First-principles data

rhombohedral MnBi2AlO6 (manganese bismuth aluminum oxide) (space group R3, No. 146)
functional: BEEF-vdW
formation energy from the elements: -1.78 eV atom⁻¹

tetragonal KNbO3
functional: r2SCAN
remark: doubtful: two programs disagree under PBEsol
softest optical mode frequency at q = 0 (negative if unstable): -121.3 cm⁻¹